{"formula": "KInGa2Cl8", "sg": "P-3m1", "xc": "r²SCAN+rVV10", "energy spacing of the two uppermost valence bands [eV]": 1.13}
{"formula": "Sc3Te2Se", "sg": "P-3m1", "xc": "PET-OMat-S (machine-learned potential)", "Voigt–Reuss–Hill shear modulus [GPa]": 28.07, "Young's modulus (Voigt–Reuss–Hill average) [GPa]": 73.77, "C11 [GPa]": 99.49, "C12 [GPa]": 39.69, "C13 [GPa]": 56.65, "C33 [GPa]": 90.25}